First-principles data

Compound	Symmetry	Case	Functional	Remark	Result	experimental value
Rb2AuBr5	#107	-	r2SCAN with spin–orbit coupling	-	valence spin splitting 8 meV; valence spin splitting coefficient α 0.24 eV Å; conduction spin splitting 9 meV	-
CaPd4Si2	#136	-	DFT (r2SCAN)	-	field gradient Vzz (Ca) 1.73 ×10²¹ V/m²; field gradient's asymmetry (Ca) 0.75; quadrupole coupling size (Ca) 1.71 MHz; highest NQR line (Ca) 0.344 MHz; field gradient Vzz (Pd) -5.48 ×10²¹ V/m²; field gradient's asymmetry (Pd) 0.07	-
Y5Ru4Cu	#123	-	DFT (r2SCAN)	-	mean Bader basin volume (Y) 14.8 Å³; mean Bader basin volume (Ru) 25.2 Å³; mean Bader basin volume (Cu) 23.3 Å³	-
zinc-blende BAs	-	-	r2SCAN-L	-	TO phonon at Γ 680 cm⁻¹	zone-centre TO phonon = 695 cm⁻¹ (zinc blende, Raman scattering)
In2BiSe	#141	-	r2SCAN+rVV10	-	mean Bader basin volume (In) 22.7 Å³; mean Bader basin volume (Bi) 34.1 Å³; mean Bader basin volume (Se) 30.0 Å³	-
NaLiB4O7	#43	-	DFT (r2SCAN)	-	elastic constant (C11) 139 GPa; elastic constant (C12) 32.5 GPa; elastic constant (C13) 37.2 GPa; elastic constant (C22) 144 GPa; elastic constant (C23) 61.4 GPa; elastic constant (C33) 76.7 GPa	-
Co5Ni3	#119	-	r2SCAN-L	-	density of states within about 0.2 eV of the Fermi level 0.877 states/eV per atom; spin polarisation near the Fermi level -70.86 %; largest spin moment on one atom 1.749 μB	-
hexagonal NbSe2(0001)/cubic TiPtGe(110) junction	-	-	r2SCAN+rVV10	this method failed a lab check: work of separation	work of separation 1.74 J/m²	-
ordered W0.25Mo0.75Se0.75Te1.25	#156	-	DFT (LDA)	doubtful: it includes the strain energy of another functional's geometry	formation energy -0.34 eV/atom	-
Mn5Al	#65	-	DFT (r2SCAN)	-	permittivity at 633 nm (ε1) -0.43; permittivity at 633 nm (ε2) 20	-
Co3FeS4	#215	-	DFT (r2SCAN)	-	field gradient's asymmetry (S) 0.00; quadrupole coupling size (S) 0.141 MHz; highest NQR line (S) 0.071 MHz	-
YBi3Te6	#11	-	r2SCAN+rVV10	-	electrons per atom (filled shells, Y 4d) 1.9; electrons per atom (filled shells, Bi 6s) 2.0; band centre from the valence band top (filled shells, Bi 6s) -11.05 eV; electrons per atom (filled shells, Bi 6p) 2.6; electrons per atom (filled shells, Te 5s) 1.8; band centre from the valence band top (filled shells, Te 5s) -10.91 eV	-
cubic CoSi(110)/bixbyite Dy2O3(110) junction	-	-	r2SCAN+rVV10	this method failed a lab check: work of separation	work of separation 1.43 J/m²	-
ZrIrP	#62	-	DFT (r2SCAN)	-	colour CIELAB (L*) 78; colour CIELAB (a*) 2; colour CIELAB (b*) 4; colour CIELAB (C*) 5	-
FePtPdNi5	#123	point defect Al_Ni (next to 4 Fe and 8 Ni), 1/20 substitution	PBEsol+DMFT	-	largest lasting moment of a d shell in the paramagnet 2.547 μB; largest instantaneous moment of a d shell 2.761 μB	-
Sr3Pt3Ga2	Pnma	-	DFT (r2SCAN)	-	field gradient Vzz (Ga) 5.57 ×10²¹ V/m²; field gradient's asymmetry (Ga) 0.89; quadrupole coupling size (Ga) 23.0 MHz; highest NQR line (Ga) 13.0 MHz	-